DFT results

Ca2PbBr6 (space group C2/m) by SevenNet-l3i5+D3(BJ) (machine-learned potential) => unit cell volume 595.0 Å³, number of formula units Z 2
La4NdRu4As2P2O6 (space group I4/mmm) by r²SCAN => unit cell volume 675.6 Å³, number of formula units Z 2